When ordered Sr0.625Ca0.375 (Cmmm) is calculated with DFT (r2SCAN), the d ln μ/d ln V of the magnetic moment μ is 4.02 and the bulk modulus (K) is 13.5 GPa.

We ran DFT-PBEsol on the (11-20) face of PdPtMg4Ge2 (P-6m2) (film thickness 10.9 Å) and found that its computed E_gap is 0.00 eV.

When Zr3WN6 (Cmc21) is calculated with hybrid DFT (HSE06), the computed minimum direct band gap is 2.98 eV, the computed fundamental gap including spin–orbit effects is 2.64 eV, the density ρ is 7.27 g/cm^3 and the decomposition energy ΔEd (compound minus competing phases) is 20 meV/atom.

We ran DFT (r2SCAN) on Sn3PtRh4Sr2 (P-4m2) and found that its optical dielectric constant (real part, 633 nm) is -3.4 and its Im(ε) at 633 nm is 16.

When AlTe (R3m) (4 GPa) is calculated with r2SCAN+D3(BJ), the softest optical mode frequency at q = 0 (negative if unstable) is 53.92 1/cm, the mean κ_lat (T = 300 K) is 12.92 W/(m·K), the κL (⊥ c, 300 K) is 16.73 W/(m·K) and the average κL at 300 K (isotopically pure) is 14.12 W/(m·K).

We ran DFT (r2SCAN) on V2Ti3Si3 (P6_3/mcm) and found that its V quadrupolar coupling constant CQ (absolute value) is 3.97 MHz, its highest ν_NQR(V) is 0.851 MHz, its Vzz at the Si nucleus is 3.13 ×10²¹ V/m² and its Si-site field-gradient asymmetry parameter is 0.48.

We ran DFT (r2SCAN) on AlW4Ta5 (P4/mmm) (remark: metallic, and in good metals electrons carry most of the heat) and found that its K/μ is 2.77, its longitudinal sound velocity vL is 4.57 km/s, its S-wave velocity VS is 2.26 km/s, its vm is 2.53 km/s, its Debye temperature θD is 295 K and its minimum lattice thermal conductivity κ_min is 0.77 W/(m·K).

We ran r2SCAN+U+rVV10 on V2TlCs3Br9 (C2/m) and found that its E(VB) − E(VB−1) in the spin channel of the valence-band maximum is 0.45 eV.